crystal & space group & case & theory & result \\
\hline
BaCu$_{2}$InSe$_{3}$S & Cm, No. 8 & -3% [010] uniaxial strain & DFT (r2SCAN) & electronic density of states near the Fermi level (within about 0.2 eV) 0.406 states/eV per atom; E(ε) − E(0) 4.809 meV atom⁻¹; stress along the uniaxial loading direction (positive for tension) -1.964 GPa \\
ordered Zr$_{0.5}$Ti$_{0.5}$TaSi & Cm, No. 8 & - & DFT (PBEsol) & softest optical mode frequency at q = 0 (negative if unstable) 113.3 cm⁻¹; electron-phonon coupling strength λ 0.366; electronic mean free path at T = 300 K 5.102 nm \\
PrCo2Al & Pmma & (001) surface & RPBE & ΔE_H (RPBE) -0.46 eV; ΔE_N (RPBE) -0.67 eV; DFT-RPBE ΔΔE_ads(H − N) 0.21 eV \\
CdB$_{12}$H$_{12}$ & Cc, No. 9 & - & r2SCAN+rVV10 & valence-band separation E$_{v1}$ − E$_{v2}$ 0.09 eV \\